crystal; symmetry; theory; remark; result
RuSiTi; #62; r2SCAN + SOC; The undoped crystal's own electrons and holes change the coefficient by 10 μV/K or more up to 10²¹ per cm³ at 300 K, up to 10²¹ at 600 K and up to 10²¹ at 900 K, and the second set's often at heavier doping and lower temperature too. Those values, of which some even have their sign reversed, hang on the overlap, and on giving electrons and holes the same relaxation time. HSE06 gives these bands no gap; "undoped c-axis Seebeck coefficient at 300 K -19 μV K⁻¹; undoped c-axis Seebeck coefficient at 600 K -17 μV K⁻¹; undoped c-axis Seebeck coefficient at 900 K -16 μV K⁻¹"
dibismuth tritelluride; #164; r2SCAN + SOC; The undoped crystal's own electrons and holes change the coefficient by 10 μV/K or more up to 10¹⁹ per cm³ at 300 K, up to 10²⁰ at 600 K and up to 10²⁰ at 900 K, and the second set's often at heavier doping and lower temperature too. Those values, of which some even have their sign reversed, hang on the gap, and on giving electrons and holes the same relaxation time. r2SCAN usually makes a gap too narrow. HSE06 gives these bands a gap of 0.11 eV; "intrinsic S at 300 K -70 μV K⁻¹; intrinsic S at 600 K -44 μV K⁻¹"